Calculated properties

At the HSE06 with spin–orbit coupling level, LiAs (P21/c) shows an intrinsic carrier density at 600 K of 5.8e+15 cm⁻³ and an intrinsic carrier density at 900 K of 2.7e+17 cm⁻³. At the PET-OMAD-S (machine-learned potential) level, Al4In2P3As3 (No. 156) (ε_biax = -1% in the (0001) plane) shows a strain-induced change in total energy of 2.086 meV per atom and an average in-plane stress (σxx + σyy)/2 (tensile > 0) of -1.466 GPa. At the r²SCAN level, In3Ga11 (Immm) shows a spectral width of the hyperbolic regime of 0.00 eV and a mean ε2 over 800–2500 nm (interband only, no Drude term) of 115. At the r²SCAN with HSE06 band edges level, Ga on the Al site in Al3GaO6 (No. 148) (growth environment most conducive to this defect, lattice site 6c (0, 0, 0.43)) shows a formation energy (charge 0, Fermi level at VBM) of 0.14 eV and a formation energy (charge -2, Fermi level at VBM) of 14.84 eV. At the r²SCAN level, Np3MnLi3Se8 (No. 166) shows a density of states at the Fermi level of 0.42 per eV per atom. According to PET-MAD-S 1.6 (machine-learned potential), GaPd3Ca2 (No. 166) has a formation energy of -0.82 eV/atom. According to r²SCAN, CaAl2Se2S2 (Cccm) has a √⟨u²⟩ per Cartesian component for Ca at 298 K of 0.132 angstrom, a √⟨u²⟩ per Cartesian component for Al at 298 K of 0.101 angstrom, a √⟨u²⟩ per Cartesian component for Se at 298 K of 0.105 angstrom and a √⟨u²⟩ per Cartesian component for S at 298 K of 0.106 angstrom. At the r²SCAN+rVV10 and r²SCAN level, t-SnBaF4 shows a Frohlich constant for electrons of 4.82, an electron polaron stabilization energy of 205 meV and an averaged LO-phonon energy ELO of 40 meV. At the r²SCAN+D3(BJ) level, C8H10 (No. 14) (external pressure of 3 GPa) (remark: doubtful) shows a hole effective mass (harmonic mean over directions) of 3.474 mₑ. According to r²SCAN+U, FeZrSbO6 (P312) has a K0 of 206 GPa. According to r²SCAN, CaB6O10 (No. 14) (temp. 300 K) has a third-order force as a percentage of the second-order force for classical thermal displacements of 12, a Γ_4ph as a percentage of Γ_total for heat-carrying phonons of 17 and a tunnelling contribution as a percentage of thermal conductivity of 30. According to r²SCAN, RuNb4Ta4 (No. 139) has a NN Ta–Ru separation of 2.78 angstrom and a NN Ta–Nb separation of 2.82 angstrom.